- CrTe7O16 (space group P1): DFT-r2SCAN unit cell volume (Z = 2) 693.6 Å³
- CdPtSn2O6 (space group Cmmm): OFR2 cell volume 253.1 Å³, number of formula units Z 2, volume per atom 12.65 Å³
- PdAl4Si (space group R-3m): DFT-r2SCAN unit cell volume (hexagonal axes) 314.5 Å³, number of atoms in the cell 18
- ordered ReSe0.5Te1.5 (space group P3m1): PBE+D3(BJ) cell volume (6 atoms) 138.9 Å³
- Y5Ir2O12 (space group C2/m): DFT-r2SCAN unit cell volume (38 atoms) 503.1 Å³, volume per atom 13.24 Å³
- BeCr2O7 (space group I41): r2SCAN+U cell volume 1086 Å³, number of atoms in the cell 40
- PtAlGe (space group F-43m): DFT-r2SCAN unit cell volume (Z = 4) 208.1 Å³
- MnTeS4 (space group P2/m): r2SCAN+rVV10 conventional cell volume 127.3 Å³, number of atoms in the cell 6, volume per atom 21.22 Å³